Calculated properties

With r2SCAN meta-GGA, we obtain for Ga5PAsSb3 [R3m, no. 160] (under biaxial strain of +1.6% in the (10-10) plane) a lattice parameter c of 52.02 Å, a theoretical density of 5.148 g/cm³, an average nearest-neighbor distance of 2.519 Å, a shortest bond length from P to its first coordination sphere of 2.383 Å, a longest P bond length in the first coordination shell of 2.532 Å and a lattice strain perpendicular to the (10-10) planes of -0.992 %.